When C8H12N6NiO6 (#14) is calculated with r2SCAN+rVV10, the Pugh's ductility index (B/G) is 3.42, the vl is 4.23 km/s, the speed of sound (transverse waves) is 1.94 km/s, the average speed of sound is 2.18 km/s, the Debye temperature is 305 K and the lower limit of lattice thermal conductivity is 0.99 W/m-K.